Calculations on trigonal Bi4CdTe7 (P-3m1, no. 164) with r2SCAN+rVV10 yield a unit-cell volume of 405.0 Å³ and a number of atoms in the cell of 12.